Calculated properties

DFT (r2SCAN) predicts that PtB (platinum monoboride) (P4/nmm) has a resistivity from phonons at 300 K (along c) of 30.56 μΩ cm and an electron-phonon coupling constant λ of 0.798.